DFT results

Sr3MoTe5 [P-62m]
functional: DFT (r2SCAN)
cell volume V: 1133 Å³
number of atoms in the cell: 36

orthorhombic CuAuK2O4 [Amm2]
functional: LDA+U
remark: doubtful: it relaxed to a cell whose proportions differ from the given one's by over 8%
unit cell volume: 270.2 Å³
number of atoms in the cell: 16

tetragonal VSrSb2 [I4/mmm]
functional: DFT-PBEsol
remark: not the ground state
conventional cell volume (16 atoms): 411.0 Å³

rhombohedral Pb2SSe [R-3m]
functional: optB88-vdW
unit cell volume (hexagonal axes, 12 atoms): 338.3 Å³

Ba2CoWO6 [Fm-3m]
functional: r2SCANh
volume of the unit cell: 530.8 Å³
number of formula units Z: 4

trigonal Ti3Se4Te2 [P3m1]
functional: optPBE-vdW
volume of the unit cell: 223.3 Å³
number of atoms in the cell: 9

Ge2ZrTiO6 [P4mm]
functional: DFT-PBEsol
conventional cell volume: 130.2 Å³
number of atoms in the cell: 10

monoclinic tungsten diphosphide
functional: SevenNet-0 (machine-learned potential)
conventional cell volume: 178.6 Å³
number of formula units Z: 4

PuNi [Fd-3m]
functional: DFT (r2SCAN)
unit cell volume (16 atoms): 244.8 Å³

tetragonal YFe2Si2 [I4/mmm]
functional: SevenNet-l3i5 (machine-learned potential)
unit cell volume: 150.0 Å³
number of atoms in the cell: 10

K2Pb2O3 [I213]
functional: DFT (r2SCAN)
unit-cell volume (28 atoms): 603.4 Å³

tetragonal Zr3GeO8 [I-42m]
functional: hybrid DFT (HSE06)
unit cell volume (24 atoms): 261.7 Å³

tetragonal Cd2SiGeN4 [I-4]
functional: vdW-DF3-opt1
unit-cell volume: 199.6 Å³
number of atoms in the cell: 16
volume per atom: 12.47 Å³

hexagonal hafnium(II) oxide [P-62m]
functional: DFT-PBEsol
unit cell volume: 73.50 Å³
number of atoms in the cell: 6

rhombohedral Pb3HgS3Se [R3m]
functional: DFT-PBEsol
unit cell volume (hexagonal axes, Z = 3): 597.0 Å³
volume per atom: 24.87 Å³

trigonal Al2CuNi2Co [P-3m1]
functional: DFT (r2SCAN)
volume of the conventional unit cell: 68.70 Å³
number of atoms in the cell: 6
volume per atom: 11.45 Å³

CsCl-type TlBr [Pm-3m]
functional: PET-MAD-S 1.6 (machine-learned potential)
cell volume: 64.42 Å³
number of atoms in the cell: 2

monoclinic ScAlO3 [P21/m]
functional: DFT (r2SCAN)
unit-cell volume: 107.0 Å³
number of formula units Z: 2

monoclinic AuSrN [C2/m]
functional: r2SCAN+rVV10
cell volume: 256.4 Å³
number of atoms in the cell: 12
volume per atom: 21.37 Å³

monoclinic Sc3Cd3Sb3SeS2 [Cm]
functional: DFT (LDA)
conventional cell volume: 699.1 Å³
number of formula units Z: 2

monoclinic La2SrBaF10 [C2]
functional: DFT (r2SCAN)
unit cell volume (28 atoms): 442.1 Å³

orthorhombic Cu2SrSi2P2 [Immm]
functional: DFT (r2SCAN)
unit-cell volume: 265.3 Å³
number of atoms in the cell: 14

trigonal SnCrRbCl6 [P312]
functional: r2SCAN+U+rVV10
volume of the conventional unit cell: 276.4 Å³
number of formula units Z: 1

tetragonal Ni2Pt2GeSi [P4mm]
functional: PET-OMat-S (machine-learned potential)
cell volume V: 80.45 Å³
number of atoms in the cell: 6

Rb2WClI2Br3 [Fmm2]
functional: DFT (r2SCAN)
unit cell volume: 1261 Å³
number of atoms in the cell: 36
volume per atom: 35.02 Å³

orthorhombic Pd2GeSi [Pmn21]
functional: SevenNet-l3i5 (machine-learned potential)
unit cell volume: 127.5 Å³
number of atoms in the cell: 8

monoclinic Bi2O6S [C2/c]
functional: DFT (LDA)
unit cell volume: 451.1 Å³
number of formula units Z: 4
volume per atom: 12.53 Å³

triclinic In3C2 [P-1]
functional: DFT (r2SCAN)
conventional cell volume: 1630 Å³
number of formula units Z: 16
volume per atom: 20.38 Å³

monoclinic Rh2GeS3 [P21]
functional: DFT-PBE
unit cell volume (12 atoms): 192.6 Å³

Sn5Te4 [P-43m]
functional: r2SCAN+rVV10
cell volume V: 303.5 Å³
number of atoms in the cell: 9
volume per atom: 33.72 Å³

rhombohedral Al4InSb5 [R3m]
functional: DFT (r2SCAN)
volume of the unit cell (hexagonal axes): 916.4 Å³
number of atoms in the cell: 30

orthorhombic Ga4As3Sb [Amm2]
functional: WC
unit cell volume: 393.7 Å³
number of formula units Z: 2